Computed values

barium tin phosphide (Ba3SnP3) (space group P2_1/c, no. 14), neutral tin vacancy, Sn-rich by r2SCAN+rVV10 → defect formation energy 2.2 eV
RbIrPoO6 (space group P312) by r²SCAN → Néel temperature 409 K, mean-field ordering temperature 827 K, paramagnetic Curie–Weiss temperature 827 K, magnon bandwidth 321 meV
Cl2 O1 Se1 (space group Pca2_1, no. 29) by SevenNet-0+D3(BJ) (machine-learned potential) → V/N 22 Å^3/atom
C8H21O4PS (space group P-1, no. 2) by r2SCAN+rVV10 shifted to the HSE06 gap → n (λ = 589 nm, E at 29° to b) 1.58, refractive index (589 nm, 17° from c) 1.59, RI at 589 nm (vibration direction 55° from a) 1.61
scheelite lutetium orthovanadate by r²SCAN → elastic stiffness C11 281 GPa, elastic stiffness C12 134 GPa, elastic stiffness C13 108 GPa, elastic stiffness C33 237 GPa, elastic stiffness C44 62.1 GPa, elastic stiffness C66 75.1 GPa
BaHgTe2 (space group P21/c) by r2SCAN+rVV10 → net magnetic moment μ 0.0 μ_B/atom
intermetallic Y3Pt2Ga7 (space group Cmmm, no. 65) by r²SCAN → Re εr at 633 nm wavelength -6.5, ε2 at 633 nm 21
Cs2Sb (space group Pnma), (010) surface, 9.5 Å film by N12 → vacuum work function 1.2 eV
Ti3Ni3Ge2Si (space group P-62m), (10-10) surface, 16.0 Å film by HSE → calculated band gap 0.0 eV
cadmium sulfide (space group R3m, no. 160), +1.5% biaxial strain in the (0001) plane by MACE-MPA-0 (machine-learned potential) → minimum optical phonon frequency ω_min at the Γ point (imaginary modes negative) 28.18 cm-1
As1 Ge1 Te3 (space group P-31m, no. 162), negative charge carriers (e⁻) by HSE06 + SOC → maximum power factor divided by relaxation time at 300 K 9.6 ×10¹⁰ W/(m K² s), maximum power factor divided by relaxation time at 600 K 28 ×10¹⁰ W/(m K² s), maximum power factor divided by relaxation time at 900 K 46 ×10¹⁰ W/(m K² s)
Ca6 F1 N1 Sn2 (space group Fm-3m, no. 225) by r2SCAN shifted to the HSE06 gap → α_dir(589 nm) 27 per μm, ideal PCE at 0.5 μm absorber thickness (direct transitions only) 19.2 %
YSi(001) (Cmcm)/AlInP2(112) (P-4m2) [zincblende (110)] junction by r2SCAN+rVV10 → closest atomic contact across the interface 2.55 Å, interfacial dipole shift -1.73 eV
Ir3La on an a-Al2O3 substrate by r2SCAN with HSE06 band edges (remark: a learned potential made the glass; doubtful) → p-type SBH 4.544 eV
chalcopyrite MgSiAs2 (space group I-42d), Ni on Mg's site, in the growth that favours it most by r2SCAN with HSE06 band edges → formation energy for EF in the middle of the band gap 1.31 eV
1L MoTe2/NiSi2(110) interface by r2SCAN+rVV10 with HSE06 band edges (remark: this method failed a lab check: a barrier's change between two contacts, against spectra) → n-type SBH 0.797 eV, p-type SBH 0.578 eV